Simulation summary

Q: What does r2SCAN+rVV10 give for PtGaTaTe5 (P-3)?
A: The net magnetic moment is 0.00 μB/formula unit.